formula  symmetry  case  functional  volume [Å³ per atom]
CuAl2PN4  I-42m  -  DFT-r2SCAN  10.0
Li2HgSiS2Se2  Aem2  -  DFT-HSE06  22.6
Cd4SnTe5  R-3m  -  DFT-r2SCAN  28.8
filled skutterudite SrFe4Sb12  -  no spin  DFT-r2SCAN  22.6
Ba7SrPb4Ti4O24  Pmm2  -  DFT-r2SCAN  14.5
TiMnCo2Ir2Ga2  P-4m2  -  DFT-r2SCAN  13.2
Sc3HfTa2P6  C2/m  -  DFT-HSE06  17.3
Au3Ag4In2  C2/m  -  DFT-HSE06  18.4